Calculated properties

| Formula | Symmetry | System | Method | Remark | Result |
|---|---|---|---|---|---|
| amorphous SiO₂–CaO–P₂O₅ (52.6 mol% SiO₂, 42.1 mol% CaO, 5.3 mol% P₂O₅) | - | - | r2SCAN+rVV10 | a learned potential made the glass | ion-clamped dielectric constant 2.58; ε(0) 7.32 |
| Ga₂AsP(100) (P4̄m2) [zincblende (110)] on ZnGeP₂(110) (I4̄2d) | - | - | r2SCAN+rVV10 with dielectric-dependent hybrid r2SCAN band edges | not checked against measurements | ΔEv (Ga₂AsP relative to ZnGeP₂) 0.16 eV; ΔEc (Ga₂AsP relative to ZnGeP₂) 0.13 eV |
| orthorhombic W₃VSe₄Te₄ | Pmm2 | - | r2SCAN+rVV10 | - | lowest zone-centre optic mode frequency (negative when imaginary) 20.88 1/cm |
| rhombohedral Tl₆UO₁₂ | R3̄ | - | r²SCAN | - | effective mass of electrons 0.34 m₀ |
| Zn35MoO36 | Cm | - | r²SCAN | - | formation enthalpy -1.6 eV atom⁻¹ |
| tetragonal Y₂Pd₈As | P4/mmm | - | r²SCAN | - | unscreened intraband plasma energy 3.17 eV; minimum Drude plasma frequency over polarization directions 1.64 eV; solar absorptivity of the opaque material 47 %; luminous transmittance T_lum for a 10 nm thin film 21 %; width of the energy range where the principal components of Re ε differ in sign 0.21 eV; avg. Im ε_inter for λ from 800 to 2500 nm 23 |
| rock-salt CsH | Fm-3m | - | HSEsol | - | modulus of elasticity in shear (isotropic) 7.58 GPa; effective isotropic Young modulus Y 18.3 GPa; ν (polycrystalline) 0.208; C11 26.7 GPa; C12 2.3 GPa; C13 2.3 GPa |
| tetragonal Al₂AsP | P4̄m2 | V_Al | r2SCAN with HSE06 band edges | further charges may be stable | zero-phonon transition energy for electron capture by the q = 0 defect 1.02 eV; relaxation energy for electron capture in charge state 0 0.25 eV; mean phonon energy of the q → q − 1 electron-capture transition with q = 0 27 meV; lower bound on the Huang–Rhys factor S for electron capture in charge state 0 9.2; classical barrier for nonradiative electron capture in the 0 charge state 0.58 eV; photoluminescence peak energy for radiative recombination of a conduction-band electron with the defect in charge state 0 0.76 eV |
| monoclinic CaAl₂Si₃O₁₀ | Cc | - | r²SCAN | - | formation energy relative to the convex hull 83 meV/atom; cohesive energy Ec 6.35 eV atom⁻¹; crystal density 2.46 g/cm^3 |
| CsScP2Se3S4 | C2 | - | HSE | - | theoretical Eg (direct) 2.64 eV; theoretical band-gap energy (incl. SOC) 2.62 eV |
| orthorhombic PZT 40/60 | Pmm2 | - | r²SCAN | - | formation enthalpy -2.6 eV atom⁻¹ |
| tetragonal CaRu₂GaP | I4mm | - | r²SCAN | metallic, and in good metals electrons carry most of the heat | bulk/shear modulus ratio 1.92; longitudinal wave velocity 5.38 km s⁻¹; shear-wave speed cs 2.98 km s⁻¹; average sound speed v_avg 3.32 km s⁻¹; TD 384 K; minimum lattice contribution to the thermal conductivity 0.95 W m⁻¹ K⁻¹ |
| Sr2ZnAl | R3m | - | vdW-DF2 | - | formation enthalpy -0.3 eV atom⁻¹ |
| tetragonal In₂GaAl₃P₆ | P4̄m2 | - | M06-2X | - | theoretical lowest direct bandgap 4.455 eV |
| tetragonal Ti₂RhPd | P4/mmm | - | r²SCAN | - | volume scaling exponent of the magnetic moment 1.54; bulk modulus 180 GPa |
| La6SiP2Te3 | C2/m | - | r2SCAN+rVV10 | - | wavelength of the dip in reflectivity 670 nm; reflectance at the dip 23 % |
| tetragonal CaAg₂SiTe₄ | I4̄2m | p-type carriers | HSE06+SOC | - | Seebeck coefficient S at T = 300 K and doping concentration 1e+18 cm⁻³ 460 uV/K; Seebeck coefficient S at T = 300 K and doping concentration 1e+19 cm⁻³ 276 uV/K; Seebeck coefficient S at T = 300 K and doping concentration 1e+20 cm⁻³ 133 uV/K; Seebeck coefficient S at T = 300 K and doping concentration 1e+21 cm⁻³ 49 uV/K |
| monoclinic Cu₂SiSe₃ | Cc | Hᵢ | the study of a defect in HSE06 (with r2SCAN's lattice and size correction) | - | HSE06 donor charge transition level below the conduction band minimum 1.06 eV; defect acceptor charge transition level (CTL) relative to EV from the HSE06 hybrid functional 0.44 eV; HSE06 trap depth of the deepest defect level, relative to the nearest band edge 0.44 eV; HSE06 formation energy of H_i⁺ at the VBM (H₂ gas reference) 1.30 eV |
| tetragonal TlSn₂Br₅ | I4/mcm | CB electrons | r2SCAN+SOC | - | maximum PF/τ at 600 K with a Seebeck coefficient of at least 100 μV/K in magnitude 15 ×10¹⁰ W/(m K² s) |
| hexagonal Sr₃Ca₂Al₅Sn | P6̄m2 | - | r²SCAN | - | rigidity modulus 23.3 GPa; Young's modulus E 58.7 GPa; Poisson's ratio ν 0.26; crystal density 3.26 g/cm^3; bulk modulus 40.5 GPa; universal elastic anisotropy (AU) 0.14 |
| tetrataenite (FeNi) | - | Fe–Ni antisite pair, charge: 0 | r²SCAN | - | formation energy of a close antisite pair 0.51 eV |
| monoclinic LiLaEuSe₃ | C2/m | - | r2SCAN+rVV10 | - | dNN(Li–Se) 2.60 Å; dNN(La–Se) 2.94 Å; dNN(Eu–Se) 3.11 Å |
| tetragonal SrCuBi | P4/nmm | Y_Sr, 1 out of 8 | GGA-PBEsol | - | ΔE_sub 0.3 eV |
| β-gallia | - | Ti_Ga-Hf_Ga complex | HSE | - | E_bind (positive if bound) for Fermi level at the host's own trapped hole's level -0.30 eV; E_bind (positive if bound) for EF = Ev + Eg/2 -0.30 eV; E_bind (positive if bound) for n-type limit, EF = Ec 0.08 eV; E_bind (positive if bound) for neutral defects 0.08 eV |